{"formula": "GaLaTe2", "sg": "R-3m", "xc": "r²SCAN+rVV10 shifted to the HSE06 gap", "n_o(589 nm)": 3.99, "c-axis refractive index at 589 nm": 3.97}